According to r2SCAN meta-GGA, a (021)-oriented surface of Cs2SrHgBi2 intermetallic (Pmc21, orthorhombic) (remark: perhaps lowered by a distortion) has a surface energy of 0.26 J/m².
At the r2SCAN meta-GGA level, a (100)-oriented Ag2Te2O7 surface (Imma, orthorhombic) shows a surface energy of 0.79 J/m².
According to HSE06 hybrid DFT, the (100) surface of FeSb2O6 (P42/mnm) (9.4 Å film) (remark: doubtful: it includes the strain energy of another functional's geometry) has a surface energy of 1.31 J/m².
At the r2SCAN meta-GGA level, a (10-10)-oriented K3Nb3O6(BO3)2 surface (P-62m, hexagonal) (outermost layer half a layer of O, subsurface K) shows a surface energy of 1.03 J/m².
According to r2SCAN meta-GGA, a (001)-oriented surface of Fe3TcO8 (iron technetium oxide) (C2, monoclinic) has a surface energy of 0.46 J/m².
According to r2SCAN meta-GGA, a (010)-oriented surface of Fe13Pt3 intermetallic (Amm2, orthorhombic) has a surface energy of 2.31 J/m².
At the r2SCAN meta-GGA level, a (101)-oriented surface of ScTiH4 (scandium titanium hydride) (P4/mmm, tetragonal) shows a surface energy of 1.15 J/m².
According to r2SCAN meta-GGA, a (100)-oriented surface of NaAlSe2 (sodium aluminum selenide) (Pna21, orthorhombic) has a surface energy of 0.43 J/m².
At the r2SCAN meta-GGA level, a (31-3)-oriented surface of Mn2Pd5Au5 intermetallic (C2/m, monoclinic) shows a surface energy of 1.24 J/m².
At the r2SCAN meta-GGA level, a (010)-oriented surface of Sc7Ru2Te2 (scandium ruthenium telluride) (Imm2, orthorhombic) shows a surface energy of 0.74 J/m².
According to r2SCAN meta-GGA, the (100) surface of TmOsB4 (Pbam) (ending in B (out of TmOsB) over B, TmOs (out of TmOsB) and B) has a surface energy of 3.09 J/m².
At the r2SCAN meta-GGA level, a (001)-oriented surface of MgAl3Si6 (magnesium aluminum silicide) (Pmma, orthorhombic) shows a surface energy of 0.82 J/m².